Computed values

Ga2AlNAs2 (Cm); MS-PBEl (remark: doubtful: it includes the strain energy of another functional's geometry); formation energy -0.32 eV per atom
Mn3Hf2Si (P63/mmc, no. 194); r²SCAN; volume 15.1 Å³ per atom
IrAuS4 (P2/m, no. 10); r²SCAN; bulk over shear modulus 1.39; longitudinal sound speed 4.23 km/s; transverse sound speed 2.57 km/s; mean sound speed 2.84 km/s; Debye temperature 317 K; minimum lattice thermal conductivity 0.73 W/(m K)
Zn2AgCl5 (Cmcm, no. 63); r2SCAN+rVV10; mean Bader charge (Ag) 0.59 e; mean Bader charge (Zn) 1.17 e; mean Bader charge (Cl) -0.59 e